Computed values

formula, space group, system, method, result
Pd2Cu2Au, "C2/m, no. 12", -, r²SCAN, "plasma frequency 5.36 eV; r.m.s. Fermi speed 7.17 ×10⁵ m/s; λ × ρ0 13.2 ×10⁻¹⁶ Ω m²; ωp,min 5.07 eV; maximum plasma frequency 5.82 eV; best-axis ρλ 12.0 ×10⁻¹⁶ Ω m²"
Ag2InGaTe4, I-42m, -, r²SCAN+rVV10, energy spacing of the two uppermost valence bands 0.00 eV
ErSeI, "Pmmn, no. 59", electrons as charge carriers, HSE06, peak τ-scaled power factor σS²/τ at 300 K 18 ×10¹⁰ W/(m K² s); peak τ-scaled power factor σS²/τ at 600 K 49 ×10¹⁰ W/(m K² s); peak τ-scaled power factor σS²/τ at 900 K 77 ×10¹⁰ W/(m K² s)
ordered LaZn2In1.5Al0.5, "P-4m2, no. 115", -, r²SCAN, spectral width of the indefinite-permittivity range 0.00 eV; average interband ε₂ between 800 and 2500 nm 30
C5H5NO, P41212, at 4 GPa, r²SCAN+D3(BJ), calculated minimum direct band gap 3.366 eV
NdGaO3 (100) [Pnma] on top of HfSe3 (001) [P21/m], -, -, r²SCAN+rVV10, work per unit area to separate the interface into two free surfaces 0.50 J/m2; shortest interfacial contact distance 3.22 Å; interface dipole Δ 0.37 eV
La2AgGaS5, "Cmc21, no. 36", -, r²SCAN, dE_g/dP -21.0 meV/GPa; calculated band gap volume deformation potential 1.35 eV; calculated dE_g^dir/d ln V 1.61 eV; inverse volume compressibility 64.2 GPa
Ba6Y2Ti4O17, "P63/mmc, no. 194", -, HSE06, "calculated smallest direct band-gap energy Eg,dir 4.35 eV; calculated Eg^SOC 4.35 eV"